With r2SCAN meta-GGA, we obtain for Ca2ReN3 (C2/c) a convex hull distance ΔE_hull of 0.0 meV atom⁻¹, an E_coh of 5.30 eV/atom, a total density of states (TDOS) at EF of 0.10 per eV per atom, a Sommerfeld parameter γ from the bare DOS at EF of 1.38 mJ/(mol K²), a mass density of 6.08 g cm⁻³ and a SOC-corrected formation energy of -0.942 eV/atom.
Calculations on Pt2Zn2Ga (P-3m1) with r2SCAN meta-GGA yield a convex hull distance ΔE_hull of 72 meV atom⁻¹, an E_coh of 3.95 eV/atom, a total density of states (TDOS) at EF of 0.39 per eV per atom, a Sommerfeld parameter γ from the bare DOS at EF of 4.65 mJ/(mol K²), a mass density of 12.14 g cm⁻³ and a SOC-corrected formation energy of -0.499 eV/atom.